Ca2Ni2Ir (C2/c, no. 15) by r2SCAN -> Fermi-level DOS including spin-orbit effects 0.60 per eV per atom, atomisation energy per atom including spin-orbit effects 4.17 eV/atom